Task: estimate the DFT-r2SCAN result for YAu2ZnAl2 (space group P-3m1) (remark: metallic, and in good metals electrons carry most of the heat).
Answer: Pugh's ductility index (B/G) 3.48, P-wave velocity VP 3.99 km/s, shear-wave speed cs 1.82 km/s, mean sound speed 2.05 km/s, ΘD 230 K and theoretical minimum κL 0.60 W m-1 K-1

Q: What does DFT-r2SCAN give for Sc4TiRu5 (space group P4/mmm)?
A: The nearest-neighbour Ti–Ru distance is 2.67 Å and the nearest-neighbour Sc–Ru distance is 2.74 Å.